| crystal | symmetry | functional | undoped conductivity over relaxation time (900 K) [×10¹⁸ per Ω m s] |
|---|---|---|---|
| PbZrS3 | Pnma | r2SCAN with spin–orbit coupling | 0.00069 |